DFT results

crystal  symmetry  theory  formation energy relative to the convex hull [meV atom⁻¹]  cohesive energy (E_coh) [eV per atom]  density [g/cc]
Rb3BaMg2H9  P-3m1  r2SCAN meta-GGA  73  2.24  2.89